At the r²SCAN level, Ca2Au8Zn3Ga (space group C222) shows a distance to the convex hull of 18 meV per atom, a cohesive energy of the solid of 3.25 eV/atom, a D(EF) of 0.33 per eV per atom, a γ_band of 10.8 mJ/(mol K²), a volumetric mass density of 12.43 g/cm3 and a formation energy per atom including spin-orbit coupling of -0.490 eV/atom.
At the r²SCAN level, Ca₂RuIr₃Si₄ (space group P4̄m2) shows a distance to the convex hull of 56 meV per atom, a cohesive energy of the solid of 5.97 eV/atom, a D(EF) of 0.41 per eV per atom, a γ_band of 9.6 mJ/(mol K²), a volumetric mass density of 8.62 g/cm3 and a formation energy per atom including spin-orbit coupling of -0.908 eV/atom.